Computed values

We ran r2SCAN on NaLaSn2Se4 (space group Fmm2) and found that its formation energy is -1.22 eV per atom.